FePtInO$_{6}$ in P4$_{2}$nm | r2SCAN+U | unit cell volume 206.1 Å³ | number of formula units Z 2 | volume per atom 11.45 Å³
CaNiH$_{3}$ in Pm$\bar{3}$m | revPBE | unit cell volume 44.89 Å³ | number of formula units Z 1
Al$_{2}$GaInSc$_{8}$N$_{12}$ in P-1 | DFT-r2SCAN | unit cell volume 259.5 Å³ | number of atoms in the cell 24 | volume per atom 10.81 Å³
body-centered cubic niobium | DFT-r2SCAN | unit cell volume 36.58 Å³ | number of atoms in the cell 2
CoFeC$_{2}$N$_{6}$H$_{12}$S$_{4}$ in P1 | r2SCAN+rVV10 | unit cell volume (26 atoms) 302.9 Å³
Ba$_{5}$Sb$_{3}$O in I4/mcm | DFT-r2SCAN | unit cell volume (Z = 4) 1355 Å³ | volume per atom 37.65 Å³
Y$_{6}$Zr$_{3}$O$_{13}$Cl$_{2}$F$_{2}$ in R$\bar{3}$m | r2SCAN+rVV10 | unit cell volume (hexagonal axes) 1078 Å³ | number of atoms in the cell 78
Ag4ScSn3Te8 in R-3m | DFT-r2SCAN | unit cell volume (hexagonal axes) 1388 Å³ | number of formula units Z 3